Computed values

1. Ba4Ti3O10 (space group Fmm2): hybrid DFT (HSE06) calculated Eg^dir 4.08 eV, calculated Eg (with SOC) 3.84 eV
2. MoNiIr (space group P21/m): DFT (r2SCAN) resistivity–mean free path product along the worst axis 13.2 ×10⁻¹⁶ Ω m²
3. C14H10N2NiO4S4 (space group P-1): r2SCAN+rVV10 N-site Vzz 1.98 ×10²¹ V/m², EFG asymmetry parameter η at the N site 0.53, modulus of the nitrogen nuclear quadrupole coupling e²Qq/h 0.977 MHz, highest N NQR frequency 0.862 MHz, Ni-site Vzz -12.7 ×10²¹ V/m², EFG asymmetry parameter η at the Ni site 0.06
4. Re3B (space group Cmcm): r2SCAN0 (remark: from a calculation that gave no moduli) elastic stiffness constant C11 660 GPa, elastic stiffness constant C12 310 GPa, elastic stiffness constant C13 332 GPa, elastic stiffness constant C33 638 GPa, elastic stiffness constant C44 -31.6 GPa, elastic stiffness constant C66 264 GPa
5. TiRhIrPt (space group Pmmm): DFT (r2SCAN) single-crystal elastic constant C44 201 GPa, single-crystal elastic constant C55 213 GPa, single-crystal elastic constant C66 212 GPa
6. Ga4Al2PAs5 (space group R3), Se substituting for As (site 2 of 3), 1 in 20: PBEsol+D3(BJ) (remark: doubtful: it includes the strain energy of another functional's geometry) ΔE_sub 0.3 eV
7. Hf3Zr2VN6 (space group P3m1), +2% biaxial strain in the (0001) plane: DFT (LDA) density of states N(E) averaged over approximately EF ± 0.4 eV 0.446 states/eV per atom
8. Sc2H (space group Pna21): DFT (r2SCAN) net magnetization 0.1 μ_B/atom
9. HgAsP (space group P3m1): r2SCAN with spin–orbit coupling (remark: The undoped crystal's own electrons and holes change the coefficient by 10 μV/K or more up to 10¹⁹ per cm³ at 600 K and up to 10¹⁹ at 900 K, and the second set's often at heavier doping and lower temperature too. Those values, of which some even have their sign reversed, hang on the gap, and on giving electrons and holes the same relaxation time. r2SCAN usually makes a gap too narrow. HSE06 gives these bands a gap of 0.61 eV) intrinsic Saa(300 K) -841 μV K⁻¹, intrinsic Saa(600 K) -490 μV K⁻¹, intrinsic Saa(900 K) -369 μV K⁻¹, undoped c-axis Seebeck coefficient at 300 K 540 μV K⁻¹, undoped c-axis Seebeck coefficient at 600 K 291 μV K⁻¹, undoped c-axis Seebeck coefficient at 900 K 197 μV K⁻¹
10. Ta2ZrC3 (space group P4/nmm): BLYP volume 12 Å³/atom
11. MgBeTe2 (space group P-4m2), conduction-band electrons: HSE06 with spin–orbit coupling thermopower S with 1e+18 carriers/cm³ at 300 K -512 μV K⁻¹, thermopower S with 1e+19 carriers/cm³ at 300 K -320 μV K⁻¹, thermopower S with 1e+20 carriers/cm³ at 300 K -148 μV K⁻¹, thermopower S with 1e+21 carriers/cm³ at 300 K -40 μV K⁻¹
12. Sr2PdPtN2 (space group Pmmm): DFT (r2SCAN) N(EF) including spin-orbit coupling 0.38 per eV per atom
13. La2Pd3CuSn4 (space group P-4m2): DFT (r2SCAN) reflection dip wavelength λ_dip 440 nm, reflectivity at the dip 36 %
14. Cu0.25Ag0.75GaTe2 (space group I-42d), random alloy: r2SCAN+rVV10 formation energy per atom -0.3 eV per atom
15. AlAs (001) with a La4Rh3 overlayer: DFT (r2SCAN) specific interfacial energy -0.81 J/m^2
16. Ba3PuNb2O9 (space group P-3m1): DFT (r2SCAN) N(EF) including spin-orbit coupling 0.23 per eV per atom